Calculated properties

PET-OMAD-S (machine-learned potential) predicts that Ti$_4$InBiN$_2$ (space group P$\bar{6}$m2, No. 187) has a volume of the conventional unit cell of 116.6 Å³ and a number of formula units Z of 1.
r²SCAN predicts that TaFe$_2$Ru (space group F$\bar{4}$3m, No. 216) has a volume of the conventional unit cell (Z = 4) of 220.2 Å³ and a volume per atom of 13.76 Å³.
r²SCAN gives MgSnF4 (space group C2/c) a volume of the conventional unit cell (24 atoms) of 332.6 Å³.
PET-OMat-S (machine-learned potential) predicts that half-Heusler TiNiGe has a volume of the conventional unit cell of 181.5 Å³ and a number of formula units Z of 4.
SevenNet-0 (machine-learned potential) gives rock-salt AgBr (space group Fm$\bar{3}$m, No. 225) a volume of the conventional unit cell (Z = 4) of 200.7 Å³ and a volume per atom of 25.09 Å³.
MACE-MPA-0 (machine-learned potential) gives MgCd$_2$Zn$_3$Te$_6$ (space group P3m1, No. 156) a volume of the conventional unit cell (12 atoms) of 394.7 Å³.
MACE-MPA-0 (machine-learned potential) gives Cs4BiNbCl12 (space group R-3m) (remark: doubtful: it relaxed to a cell whose proportions differ from the given one's by over 8%) a volume of the conventional unit cell (hexagonal axes, Z = 3) of 2141 Å³.
GGA-PBEsol gives rutile HfO$_2$ a volume of the conventional unit cell of 74.88 Å³, a number of formula units Z of 2 and a volume per atom of 12.48 Å³.
r²SCAN+U+rVV10 gives Al2TiI2Br6 (space group C2/m) a volume of the conventional unit cell (22 atoms) of 746.5 Å³.
GGA-PBEsol predicts that SrYAu$_2$Zn$_2$ (space group C2/m, No. 12) has a volume of the conventional unit cell of 266.4 Å³, a number of atoms in the cell of 12 and a volume per atom of 22.20 Å³.
PET-OMat-S (machine-learned potential) predicts that InTa3B8 (space group P6/mmm) has a volume of the conventional unit cell of 125.4 Å³ and a number of formula units Z of 1.
r²SCAN predicts that Pa$_4$Sb$_3$ (space group I$\bar{4}$3d, No. 220) has a volume of the conventional unit cell of 793.2 Å³, a number of formula units Z of 4 and a volume per atom of 28.33 Å³.